r2SCAN predicts that rhombohedral Mo6CsSe7 (No. 148) (remark: metallic, and in good metals electrons carry most of the heat) has a longitudinal sound speed of 2.88 km/s and a minimum lattice thermal conductivity of 0.38 W/(m K).